Calculations on FeInF$_{6}$ (space group R$\bar{3}$) with r²SCAN+SOC yield a MAE per unit volume of 0.029 MJ/m³ and a MCA energy of 0.019 meV per magnetic atom.